[a dielectric-dependent hybrid + spin-orbit coupling] interface of β-Ga0.75Al1.25O3 with β-AlGaO3, strained to β-AlGaO3 (001) (remark: this method failed a lab check: barrier for holes): VBO (β-Ga0.75Al1.25O3 relative to β-AlGaO3) = -0.082 eV